{"compound": "LaRhF6", "space_group": "Fm-3m", "method": "r²SCAN", "formation energy [eV/atom]": -3.06}
{"compound": "Y2Rh4Ga5", "space_group": "Fmmm", "method": "r²SCAN", "resistivity times mean free path along worst axis [×10⁻¹⁶ Ω m²]": 28.3}
{"compound": "CaLaPdSi3", "space_group": "Fmmm", "method": "r²SCAN", "quadrupole coupling size (La) [MHz]": 14.2, "highest NQR line (La) [MHz]": 2.86, "field gradient Vzz (Pd) [×10²¹ V/m²]": 15.8, "field gradient's asymmetry (Pd)": 0.09, "quadrupole coupling size (Pd) [MHz]": 253, "highest NQR line (Pd) [MHz]": 75.8}
{"compound": "La6As3PS2", "space_group": "C2/m", "method": "r²SCAN+rVV10", "states at the Fermi level [per eV per atom]": 0.31}
{"compound": "In3AsP2", "space_group": "Cc", "system": "electrons as charge carriers", "method": "HSE06 + SOC", "highest power factor over relaxation time (300 K) [×10¹⁰ W/(m K² s)]": 1.0, "highest power factor over relaxation time (600 K) [×10¹⁰ W/(m K² s)]": 2.7, "highest power factor over relaxation time (900 K) [×10¹⁰ W/(m K² s)]": 4.9}
{"compound": "Y2SeO6", "space_group": "I-42m", "system": "-3% biaxial strain in the (110) plane, other dimensions held", "method": "HSE", "calculated smallest direct gap [eV]": 5.786}
{"compound": "Sr2Ca3Mg", "space_group": "Cmmm", "method": "r²SCAN", "elastic constant (C11) [GPa]": 28.5, "elastic constant (C12) [GPa]": 6.8, "elastic constant (C13) [GPa]": 14.9, "elastic constant (C22) [GPa]": 25.2, "elastic constant (C23) [GPa]": 15.3, "elastic constant (C33) [GPa]": 21.1}
{"compound": "Ag4Al7", "space_group": "C2/m", "system": "(311) surface", "method": "r²SCAN", "work function [eV]": 4.27}
{"compound": "β-carborundum", "system": "Sb substituting for C, at the defect's most favorable μ limit", "method": "r²SCAN with HSE06 band edges", "remark": "further charges may be stable", "formation energy with Fermi level in mid gap [eV]": 6.02}
{"compound": "SrCu", "space_group": "Pnma", "method": "r²SCAN", "states at the Fermi level per eV per atom of its element (Sr 4d)": 0.59, "states at the Fermi level per eV per atom of its element (Cu 3d)": 0.056}
{"compound": "K2TiO3 (potassium metatitanate)", "space_group": "Cmcm", "system": "H interstitial, at the defect's most favorable μ limit", "method": "r²SCAN with HSE06 band edges", "formation energy with Fermi level at valence band top (charge +1) [eV]": -1.75, "formation energy with Fermi level at valence band top (charge 0) [eV]": 2.64, "formation energy with Fermi level at valence band top (charge -1) [eV]": 5.77}
{"compound": "EuInCl3", "space_group": "Cmcm", "method": "r²SCAN+rVV10 shifted to the HSE06 gap", "calculated onset above band gap [eV]": 0.11, "onset of direct absorption at 10 per μm [eV]": 3.20, "direct absorption at 589 nm [per μm]": 0.00, "efficiency of an ideal solar cell 0.5 μm thick by direct absorption [%]": 12.0}